- Co8Ge in C2/m: r2SCAN meta-GGA unit cell volume (36 atoms) 402.1 Å³
- TlSe-type KInS2 in I4/mcm: r2SCAN meta-GGA conventional cell volume 409.6 Å³, number of formula units Z 4
- TlZnInCl6 in P312: DFT (PBEsol) unit cell volume (Z = 1) 252.1 Å³, volume per atom 28.01 Å³
- CaIn4Sb2 in R-3m: DFT (PBEsol) unit-cell volume (hexagonal axes, Z = 3) 562.5 Å³
- MnO in R3m: r2SCAN+U volume of the unit cell (hexagonal axes) 232.2 Å³, number of formula units Z 9
- MgPbS₂ in Pmc2₁: r2SCAN meta-GGA unit cell volume 223.5 Å³, number of formula units Z 2
- NiSn in P6/mmm: r2SCAN meta-GGA unit cell volume (6 atoms) 102.2 Å³
- Nb₆PdAu in Pm3̄: r2SCAN meta-GGA volume of the conventional unit cell 140.1 Å³, number of formula units Z 1
- Mg₃ZnTe₄ in Cm: PBEsol+D3 volume of the unit cell 495.6 Å³, number of formula units Z 2
- CoAgCu₂ in Pmm2: SevenNet-0 (machine-learned potential) cell volume 105.0 Å³, number of formula units Z 2
- MgIn₂Te₄ in I4̄: r2SCAN+rVV10 unit cell volume (Z = 2) 493.9 Å³
- Fe₄Si₇Ge in Imm2: r2SCAN meta-GGA unit cell volume 354.0 Å³, number of atoms in the cell 24
- AlMnNi₂C in P4/mmm: r2SCAN meta-GGA unit cell volume 54.82 Å³, number of atoms in the cell 5
- MgAu₂SnTe₄ in I4̄: DFT (PBEsol) cell volume 516.0 Å³, number of atoms in the cell 16, volume per atom 32.25 Å³
- Sr₂Pt₂O₇ in Fd3̄m: r2SCAN meta-GGA unit cell volume 1151 Å³, number of atoms in the cell 88
- trirutile CoTa₂O₆: revPBE+D3 (remark: D3 may have made this false) unit cell volume 209.5 Å³, number of atoms in the cell 18
- Ac₂CrO₆ in C2/c: r2SCAN meta-GGA volume of the unit cell (36 atoms) 558.7 Å³, volume per atom 15.52 Å³
- TiPtSe2Te2 in Pm: r2SCAN+D3(BJ) volume of the conventional unit cell (6 atoms) 145.6 Å³
- K₅PdO₂I in P4/mmm: r2SCAN+rVV10 cell volume V (9 atoms) 253.9 Å³, volume per atom 28.21 Å³
- TiAgAl₂ in Fm3̄m: r2SCAN+D3(BJ)-ATM cell volume (16 atoms) 253.9 Å³
- Mg₂PdAl in P4/mmm: LAK cell volume 68.96 Å³, number of formula units Z 1
- AuTaF₆ in P4₂/mcm: DFT (PBEsol) unit cell volume (16 atoms) 240.8 Å³
- VWAsP in Pmn21: DFT (PBEsol) cell volume V (8 atoms) 116.2 Å³
- W₃ReSiAs₅ in Cm: r2SCAN meta-GGA unit cell volume 338.6 Å³, number of atoms in the cell 20